DFT results

We ran TM on GaSc5N6 (space group Cm, No. 8) and found that its E_mix (ref. GaN and ScN, both F-43m) is 40.13 meV atom⁻¹.